Q: What does r2SCAN give for hcp cadmium (P6_3/mmc) (without spin polarization)?
A: The volumetric mass density is 8.51 g/cm^3, the E_coh is 1.08 eV/atom and the density of states at the Fermi level is 0.22 per eV per atom.
Measurements on Cd (P63/mmc) find a cohesive energy of 1.16 eV per atom (sublimation energy). Measurements on Cd (hcp, P63/mmc) find a density of 8.6 g/cm³ (298 K).

Q: What does r2SCAN+rVV10 give for orthorhombic HgGaSbTe (P222_1)?
A: The volumetric mass density is 6.79 g/cm^3, the energy relative to competing phases is 61 meV atom⁻¹, the E_coh is 2.40 eV/atom and the density of states at the Fermi level is 0.00 per eV per atom.

Q: What does r2SCAN give for rhombohedral Cs2W6Br3Cl11 (R3)?
A: The volumetric mass density is 4.91 g/cm^3, the energy relative to competing phases is 21 meV atom⁻¹ and the E_coh is 4.18 eV/atom.

Q: What does r2SCAN+rVV10 give for amorphous Si43B40P17 oxide (remark: a learned potential made the glass)?
A: The gravimetric density is 2.136 g/cm^3, the Young's modulus E is 42.612 GPa, the average cation coordination number is 3.638, the average bond length is 1.520 Å and the formation energy is -2.660 eV/atom.

Q: What does r2SCAN give for Sr2Lu2O5 (Pbam)?
A: The volumetric mass density is 7.51 g/cm^3.

Task: estimate the r2SCAN+rVV10 result for Si33.6Sr7.9O25.8N32.8 glass (remark: a learned potential made the glass).
Answer: specific mass 3.17 g/cm^3

Q: What does r2SCAN give for trigonal Ga2AlNAs2 (P3m1)?
A: The volumetric mass density is 4.848 g/cm^3, the mean NN distance is 2.204 Å, the a-axis lattice constant is 3.756 Å, the lattice parameter c is 9.261 Å and the mean first-shell distance ⟨R⟩ for the Ga site is 2.158 Å.

Q: What does r2SCAN+rVV10 give for indium-antimony-selenium-sulfur glass (9 at.% In, 27 at.% Sb, 54 at.% Se and 10 at.% S)?
A: The gravimetric density is 5.048 g/cm^3, the average bond length is 2.630 Å and the formation energy is -0.252 eV/atom.

Q: What does r2SCAN+rVV10 give for Al26.1Si14.1O44.9N15 glass (remark: a learned potential made the glass)?
A: The specific mass is 2.97 g/cm^3.

Task: estimate the r2SCAN result for FeRuPt2 (I4/mmm).
Answer: volumetric mass density 16.00 g/cm^3, E_coh 5.70 eV/atom and density of states at the Fermi level 0.72 per eV per atom

Task: estimate the r2SCAN+rVV10 result for orthorhombic Sc3SiB5 (Amm2).
Answer: volumetric mass density 3.64 g/cm^3, energy relative to competing phases 30 meV atom⁻¹, E_coh 6.26 eV/atom and density of states at the Fermi level 0.26 per eV per atom

Task: estimate the r2SCAN result for tetragonal TiNiCu (I4mm).
Answer: volumetric mass density 7.46 g/cm^3, energy relative to competing phases -23 meV atom⁻¹, E_coh 4.72 eV/atom and density of states at the Fermi level 0.43 per eV per atom

Q: What does r2SCAN+rVV10 give for germanium-tellurium-selenium glass (13 at.% Ge, 22 at.% Te and 65 at.% Se) (remark: a learned potential made the glass)?
A: The specific mass is 4.58 g/cm^3.

Task: estimate the r2SCAN result for cubic technetium mononitride (Im-3).
Answer: volumetric mass density 8.39 g/cm^3, energy relative to competing phases 37 meV atom⁻¹, E_coh 5.65 eV/atom and density of states at the Fermi level 0.38 per eV per atom

Task: estimate the r2SCAN result for Cs24Al2Si2Sb6P6Te (P-3).
Answer: volumetric mass density 3.93 g/cm^3 and E_coh 2.33 eV/atom

Task: estimate the r2SCAN result for tetragonal Fe2Si3 (P-4c2).
Answer: volumetric mass density 5.56 g/cm^3 and E_coh 4.84 eV/atom

Task: estimate the r2SCAN+rVV10 result for amorphous Ge30In6Se64 (remark: a learned potential made the glass).
Answer: gravimetric density 4.386 g/cm^3, Young's modulus E 17.931 GPa, mean coordination 2.770, average bond length 2.432 Å and formation energy -0.247 eV/atom

Task: estimate the r2SCAN+U result for CuAlCrO4 (Imma).
Answer: volumetric mass density 4.98 g/cm^3 and energy relative to competing phases 27 meV atom⁻¹

Q: What does r2SCAN+rVV10 give for Sc7Zr3S12 (P-3)?
A: The volumetric mass density is 3.81 g/cm^3, the energy relative to competing phases is 88 meV atom⁻¹, the E_coh is 5.90 eV/atom and the density of states at the Fermi level is 0.50 per eV per atom.

Task: estimate the r2SCAN result for V2NiH6 (Cm) (no spin).
Answer: volumetric mass density 5.01 g/cm^3, E_coh 3.20 eV/atom and density of states at the Fermi level 0.509 per eV per atom

Q: What does r2SCAN give for tetragonal TcAlGe (I4mm)?
A: The volumetric mass density is 7.75 g/cm^3, the energy relative to competing phases is -91 meV atom⁻¹ and the E_coh is 5.04 eV/atom.

Q: What does r2SCAN+rVV10 give for monoclinic NiScAlS4 (P2/m)?
A: The volumetric mass density is 3.03 g/cm^3, the energy relative to competing phases is 49 meV atom⁻¹, the E_coh is 4.93 eV/atom and the density of states at the Fermi level is 0.26 per eV per atom.

Q: What does r2SCAN give for orthorhombic Ti4GaC2 (Cmcm)?
A: The volumetric mass density is 5.21 g/cm^3, the energy relative to competing phases is 36 meV atom⁻¹, the E_coh is 6.06 eV/atom and the density of states at the Fermi level is 0.50 per eV per atom.

Q: What does r2SCAN give for tetragonal MnNi7 (P4/mmm)?
A: The volumetric mass density is 8.91 g/cm^3, the energy relative to competing phases is 15 meV atom⁻¹, the E_coh is 4.56 eV/atom and the density of states at the Fermi level is 1.07 per eV per atom.

Task: estimate the HSE06 result for monoclinic KNdPdO3 (C2/m).
Answer: volumetric mass density 5.97 g/cm^3 and energy relative to competing phases -27 meV atom⁻¹

Q: What does r2SCAN give for cubic Rb2Ba2Mg7Ga4F24 (Fd-3m)?
A: The volumetric mass density is 4.22 g/cm^3, the energy relative to competing phases is 112 meV atom⁻¹ and the E_coh is 4.61 eV/atom.

Task: estimate the r2SCAN result for Ruddlesden-Popper BaLa2Fe2O7.
Answer: volumetric mass density 6.61 g/cm^3, energy relative to competing phases -10 meV atom⁻¹ and E_coh 6.09 eV/atom

Task: estimate the PBEsol result for tetragonal CaLaLuZn (I4/mmm).
Answer: volumetric mass density 5.952 g/cm^3, mean NN distance 3.188 Å, a-axis lattice constant 5.136 Å, lattice parameter c 17.74 Å and ⟨dNN⟩ (Lu site, 5-fold coordination) 3.067 Å

Q: What does r2SCAN give for tetragonal RaCdO2 (I4/mcm)?
A: The volumetric mass density is 8.06 g/cm^3 and the E_coh is 3.89 eV/atom.

Q: What does r2SCAN give for tetragonal Mo2PdCu (P4mm)?
A: The volumetric mass density is 10.35 g/cm^3, the energy relative to competing phases is 22 meV atom⁻¹, the E_coh is 4.85 eV/atom and the density of states at the Fermi level is 0.58 per eV per atom.

Task: estimate the r2SCAN result for rhombohedral CuBe4 (R-3m).
Answer: volumetric mass density 3.86 g/cm^3, E_coh 3.87 eV/atom and density of states at the Fermi level 0.138 per eV per atom

Q: What does r2SCAN give for La2PdAl6 (P-3m1)?
A: The volumetric mass density is 4.862 g/cm^3, the mean NN distance is 2.723 Å, the a-axis lattice constant is 6.057 Å, the lattice parameter c is 5.871 Å and the ⟨dNN⟩ (La site, 18-fold coordination) is 3.458 Å.